At the HSE06 level, Nb3Zr2W3 [Immm] shows a conventional cell volume (16 atoms) of 288.7 Å³.

According to SevenNet-l3i5 (machine-learned potential), TaTe3Se [Ama2] has a conventional cell volume of 590.3 Å³ and a number of atoms in the cell of 20.

At the r2SCAN+D3(BJ) level, fluorite-type SrCl2 [Fm-3m] shows a conventional cell volume of 336.5 Å³ and a number of atoms in the cell of 12.

At the r2SCAN level, Mn14CoGe [Pm-3m] shows a conventional cell volume of 230.7 Å³ and a number of atoms in the cell of 16.

According to HSE06, SrBaLi₂Sb₂ [P3̄m1, #164] has a conventional cell volume of 178.8 Å³ and a number of atoms in the cell of 6.

At the MACE-MPA-0 (machine-learned potential) level, Ti₂TaHfO₈ [C2/m, #12] shows a conventional cell volume of 278.8 Å³ and a number of formula units Z of 2.

According to optB86b-vdW, ZrIn₂Br₆ [Fm3̄m, #225] has a conventional cell volume of 1138 Å³, a number of atoms in the cell of 36 and a volume per atom of 31.62 Å³.

According to r2SCAN+rVV10, ThBa₂C₆ [C2/m, #12] has a conventional cell volume of 348.8 Å³ and a number of atoms in the cell of 18.

According to PBEsol, CaSrF₄ [P4/mmm, #123] has a conventional cell volume of 87.86 Å³, a number of atoms in the cell of 6 and a volume per atom of 14.64 Å³.

At the HISS+SOC level, HgPb₂SSe₂ [P3m1, #156] shows a conventional cell volume of 204.4 Å³ and a number of atoms in the cell of 6.

At the r2SCAN level, Hf₄CO [Pmmm, #47] shows a conventional cell volume (Z = 4) of 378.7 Å³.

According to r2SCAN, Al₂MgSe₄ [I4̄2m, #121] has a conventional cell volume (Z = 2) of 354.0 Å³.

According to r2SCAN+rVV10, HgCs₂TeBr₆ [Fm3̄m, #225] has a conventional cell volume (Z = 4) of 1482 Å³.

At the PBEsol level, HgSiN₂ [P3m1, #156] shows a conventional cell volume (4 atoms) of 49.17 Å³ and a volume per atom of 12.29 Å³.

According to PBEsol, Zr₂N₂Te [P6₃/mmc, #194] has a conventional cell volume of 163.1 Å³ and a number of formula units Z of 2.

According to rSCAN, ZnRb₂GeTe₄ [I4̄2m, #121] has a conventional cell volume of 556.1 Å³, a number of atoms in the cell of 16 and a volume per atom of 34.76 Å³.

At the PET-OMat-S+D3(BJ) (machine-learned potential) level, SiGe [P3m1, #156] shows a conventional cell volume of 255.6 Å³ and a number of formula units Z of 6.

At the LDA level, GaSbSeTe2 [R3m] shows a conventional cell volume (hexagonal axes) of 401.0 Å³ and a number of atoms in the cell of 15.

According to r2SCAN+U, Sr2FeAlO6 [P4/mmm] has a conventional cell volume of 110.7 Å³ and a number of formula units Z of 1.

According to PET-OMAD-S (machine-learned potential), NbP₄ [C2/c, #15] has a conventional cell volume (20 atoms) of 340.4 Å³.

According to PBEsol, ZrHf₂CN₂ [P3m1, #156] has a conventional cell volume (6 atoms) of 71.16 Å³.

At the BEEF-vdW level, AlZn₂CuTe₄ [I4̄2m, #121] shows a conventional cell volume (Z = 2) of 471.2 Å³ and a volume per atom of 29.45 Å³.

According to PBE, Ga5N2As3 [I-4m2] has a conventional cell volume of 374.6 Å³ and a number of atoms in the cell of 20.

At the r2SCAN level, GaPd₂Dy [Fm3̄m, #225] shows a conventional cell volume of 283.2 Å³ and a number of atoms in the cell of 16.